Calculated properties

With DFT (r2SCAN), we obtain for Ni2InGe in Pbcm a net moment per formula unit of 0.00 μB. Calculations on lithium nickel iron oxide (Li4Ni3Fe4O11) in Cm, no. 8 with r2SCAN+U yield a net moment per formula unit of 0.00 μB.